Crystal, Space group, Theory, Result
trigonal Ca₄Ta₂O₉, P3̄c1, r²SCAN, mean phonon frequency (Ca) 235 cm-1; mean phonon frequency (Ta) 178 cm-1; mean phonon frequency (O) 432 cm-1
tetragonal TaVO₄, I4₁md, r²SCAN+U, mean phonon frequency (Ta) 163 cm-1; mean phonon frequency (V) 290 cm-1; mean phonon frequency (O) 449 cm-1
BaSrCa2Te4, P2/m, r²SCAN+rVV10, mean phonon frequency (Ba) 90 cm-1; mean phonon frequency (Sr) 102 cm-1; mean phonon frequency (Ca) 152 cm-1; mean phonon frequency (Te) 89 cm-1
orthorhombic Cs₃Fe₂S₄, Pnma, r²SCAN+rVV10, mean phonon frequency (Cs) 61 cm-1; mean phonon frequency (Fe) 198 cm-1; mean phonon frequency (S) 213 cm-1
orthorhombic Pb₃O₄, Pbam, r²SCAN, mean phonon frequency (Pb) 98 cm-1; mean phonon frequency (O) 349 cm-1
BiAuO3, Pnma, r²SCAN+rVV10, mean phonon frequency (Bi) 103 cm-1; mean phonon frequency (Au) 152 cm-1; mean phonon frequency (O) 419 cm-1
CsGdCdSe3, Cmcm, r²SCAN+rVV10, mean phonon frequency (Cs) 54 cm-1; mean phonon frequency (Gd) 98 cm-1; mean phonon frequency (Cd) 109 cm-1; mean phonon frequency (Se) 133 cm-1
rhombohedral Zn₃GaB₆PO₁₂, R3m, r²SCAN, mean phonon frequency (Zn) 189 cm-1; mean phonon frequency (Ga) 224 cm-1; mean phonon frequency (B) 832 cm-1; mean phonon frequency (P) 354 cm-1; mean phonon frequency (O) 590 cm-1